G0W0 from r2SCAN run on Bi4O7 (space group P-1) finished: theoretical least direct gap by G0W0, before the exciton = 2.50 eV